DFT results

La3 Si5 Y2 [Amm2] was studied in r2SCAN, where its volume of the unit cell equals 1949 Å³ and its number of formula units Z equals 8.
Within PBEsol, BaTi2HfO6 [I-42m] is found to have a volume of the unit cell (20 atoms) of 235.7 Å³.
Within r2SCAN, Hf2 Pd2 Sn1 [P4/mbm] is found to have a volume of the unit cell (10 atoms) of 189.4 Å³.
Within r2SCAN, Mo4 Nb3 Ta1 [P2/m] is found to have a volume of the unit cell of 133.3 Å³ and a number of formula units Z of 1.
Within r2SCAN+U, Li1 O4 V3 [Pm-3m] is found to have a volume of the unit cell of 74.32 Å³ and a number of atoms in the cell of 8.
Within PBEsol, As3 In4 Sb1 [P-4m2] is found to have a volume of the unit cell of 238.0 Å³, a number of formula units Z of 1 and a volume per atom of 29.75 Å³.
Ag4 Sb1 Se5 [I4/m] was studied in r2SCAN, where its volume of the unit cell (Z = 2) equals 434.6 Å³ and its volume per atom equals 21.73 Å³.
Within HSE06, Li1 Na2 Rh3 Sn3 Zr3 [Imm2] is found to have a volume of the unit cell (24 atoms) of 418.0 Å³.
Within PBEsol, ScPtAg [P4/nmm] is found to have a volume of the unit cell of 104.7 Å³, a number of formula units Z of 2 and a volume per atom of 17.45 Å³.
Cd1 Cu2 Ge1 S2 Te2 [C2] was studied in r2SCAN, where its volume of the unit cell equals 381.4 Å³, its number of formula units Z equals 2 and its volume per atom equals 23.84 Å³.
Within r2SCAN, Ag3 Na1 S2 Se2 Zr1 [Cmm2] is found to have a volume of the unit cell of 476.4 Å³ and a number of atoms in the cell of 18.
Within r2SCAN, CsCl-type indium(III) antimonide is found to have a volume of the unit cell of 53.90 Å³ and a number of atoms in the cell of 2.